Li4Co3Fe3Sb2O16 [P1] / r2SCAN+rVV10 / quadrupole coupling eQV_zz of ¹²¹Sb: 2.14 mm/s